Computed values

crystal	space group	method	calculated band gap [eV]
LaAuCdGe2	I-4m2	hybrid DFT (HSE06)	0.0
CsCu2SnCl8	P-1	r²SCAN+rVV10	0.3